Computed values

When BaSr4 (R-3m) is calculated with LDA, the volume of the conventional unit cell (hexagonal axes) is 734.6 Å³ and the number of formula units Z is 3.
We ran HSE06 on TiSi (P21/m) and found that its volume of the conventional unit cell (Z = 2) is 58.29 Å³.
When CuAuLi8 (I41/a) is calculated with r2SCAN, the volume of the conventional unit cell (40 atoms) is 638.6 Å³ and the volume per atom is 15.97 Å³.
We ran PBEsol on Au (Fm-3m) and found that its volume of the conventional unit cell (4 atoms) is 67.91 Å³ and its volume per atom is 16.98 Å³.
When La3Rh4Sn4 (Immm) is calculated with r2SCAN, the volume of the conventional unit cell (Z = 2) is 525.7 Å³ and the volume per atom is 23.89 Å³.
We ran GFN1-xTB (tight binding) on HfSi5N8 (I-4) and found that its volume of the conventional unit cell (28 atoms) is 308.9 Å³.
When MgRuGa (Pmmm) is calculated with r2SCAN, the volume of the conventional unit cell (Z = 1) is 54.63 Å³ and the volume per atom is 18.21 Å³.
We ran r2SCAN+SOC on YRuPdSi2 (I-4m2) and found that its volume of the conventional unit cell is 165.3 Å³ and its number of formula units Z is 2.